First-principles data

Calculations on cubic BiLi3 with PBEsol yield a unit-cell volume of 293.5 Å³ and a number of atoms in the cell of 16.
Calculations on NiPd3O4 (nickel palladium oxide) in Pmmm, #47 with r²SCAN+U yield a unit-cell volume (Z = 1) of 97.44 Å³.